Computed values

Calculations on PdSnSe4 (space group P2/m) with r2SCAN+rVV10 yield an average Pd Bader charge of 0.32 e, an average Sn Bader charge of 1.34 e and an average Se Bader charge of -0.41 e. With DFT (r2SCAN), we obtain for Nb$_{2}$CrCaN$_{4}$ (space group Cmcm) an average Ca Bader charge of 1.47 e, an average Cr Bader charge of 1.29 e, an average Nb Bader charge of 1.96 e and an average N Bader charge of -1.67 e. With r2SCAN+rVV10, we obtain for Be(NO$_{3}$)$_{2}$·4H$_{2}$O (space group I-42d) an average N Bader charge of 0.89 e, an average H Bader charge of 0.66 e, an average Be Bader charge of 1.77 e and an average O Bader charge of -0.89 e. With DFT (r2SCAN), we obtain for AlAg$_{2}$Mg$_{3}$Y$_{3}$ (space group P-62m) an average Y Bader charge of 1.54 e, an average Mg Bader charge of 1.26 e, an average Ag Bader charge of -2.60 e and an average Al Bader charge of -3.21 e. Calculations on FeY$_{3}$B$_{7}$ (space group Cmcm) with DFT (r2SCAN) yield an average Y Bader charge of 1.63 e, an average Fe Bader charge of 0.36 e and an average B Bader charge of -0.75 e. With DFT (r2SCAN), we obtain for Ga$_{2}$IrNiFe$_{2}$Mn$_{2}$ (space group P-4m2) an average Mn Bader charge of 0.60 e, an average Fe Bader charge of 0.09 e, an average Ni Bader charge of -0.53 e, an average Ir Bader charge of -1.33 e and an average Ga Bader charge of 0.24 e. With DFT (r2SCAN), we obtain for NiMn$_{4}$Hf$_{5}$ (space group P4/mmm) an average Hf Bader charge of 1.07 e, an average Mn Bader charge of -1.01 e and an average Ni Bader charge of -1.32 e. With DFT (r2SCAN), we obtain for K3ScZr2S6 (space group C2/m) an average K Bader charge of 0.79 e, an average Sc Bader charge of 1.80 e, an average Zr Bader charge of 2.03 e and an average S Bader charge of -1.37 e. Calculations on Ca$_{3}$Cs$_{2}$Cl$_{8}$ (space group C2/m) with r2SCAN+rVV10 yield an average Cs Bader charge of 0.88 e, an average Ca Bader charge of 1.60 e and an average Cl Bader charge of -0.82 e. Calculations on Ba2Mg2Bi2Sb (space group C2/m) with r2SCAN+rVV10 yield an average Ba Bader charge of 1.31 e, an average Mg Bader charge of 1.50 e, an average Bi Bader charge of -1.83 e and an average Sb Bader charge of -1.97 e. Calculations on C$_{10}$H$_{12}$Ag$_{2}$N$_{2}$O$_{6}$S$_{8}$ (space group P2$_{1}$/c) with r2SCAN+rVV10 yield an average Ag Bader charge of 0.64 e, an average C Bader charge of -0.23 e, an average O Bader charge of -0.56 e, an average N Bader charge of 0.87 e, an average H Bader charge of 0.08 e and an average S Bader charge of 0.21 e. With DFT (r2SCAN), we obtain for ScAgO$_{2}$ (space group P6$_{3}$/mmc) an average Ag Bader charge of 0.52 e, an average Sc Bader charge of 2.09 e and an average O Bader charge of -1.31 e. Calculations on AcFrSe$_{2}$ (space group R-3m) with r2SCAN+rVV10 yield an average Fr Bader charge of 0.78 e, an average Ac Bader charge of 2.01 e and an average Se Bader charge of -1.40 e. With r2SCAN+rVV10, we obtain for NbAgTl$_{2}$Se$_{4}$ (space group Fddd) an average Tl Bader charge of 0.60 e, an average Ag Bader charge of 0.23 e, an average Nb Bader charge of 1.63 e and an average Se Bader charge of -0.77 e. Calculations on Pt$_{10}$SrBa (space group Pmmm) with DFT (r2SCAN) yield an average Ba Bader charge of 1.36 e, an average Sr Bader charge of 1.48 e and an average Pt Bader charge of -0.28 e. With DFT (r2SCAN), we obtain for NiNp (space group Fd-3m) an average Np Bader charge of 0.48 e and an average Ni Bader charge of -0.48 e. With DFT (r2SCAN), we obtain for Ti2VPd8 (space group C2/m) an average Ti Bader charge of 1.56 e, an average V Bader charge of 1.23 e and an average Pd Bader charge of -0.54 e. With DFT (r2SCAN), we obtain for Pd$_{2}$Cr (space group Pnma) an average Cr Bader charge of 0.95 e and an average Pd Bader charge of -0.47 e. With DFT (r2SCAN), we obtain for Ho2Co2Al (space group Immm) an average Ho Bader charge of 1.35 e, an average Co Bader charge of -1.53 e and an average Al Bader charge of 0.35 e. With DFT (r2SCAN), we obtain for Rh$_{2}$ZrLa (space group P4/mmm) an average La Bader charge of 1.22 e, an average Zr Bader charge of 1.64 e and an average Rh Bader charge of -1.43 e. With DFT (r2SCAN), we obtain for Mn2PdS4 (space group Fd-3m) an average Mn Bader charge of 1.32 e, an average Pd Bader charge of 0.34 e and an average S Bader charge of -0.74 e. With DFT (r2SCAN), we obtain for GaZn$_{2}$SrSi (space group I4mm) an average Sr Bader charge of 1.36 e, an average Zn Bader charge of -0.02 e, an average Ga Bader charge of -0.47 e and an average Si Bader charge of -0.83 e. Calculations on 3R-Ni$_{7}$Pr$_{2}$ with DFT (r2SCAN) yield an average Pr Bader charge of 1.37 e and an average Ni Bader charge of -0.39 e. With DFT (r2SCAN), we obtain for AlIn$_{4}$Ti$_{5}$ (space group P4/mmm) an average Ti Bader charge of 0.83 e, an average In Bader charge of -0.84 e and an average Al Bader charge of -0.80 e.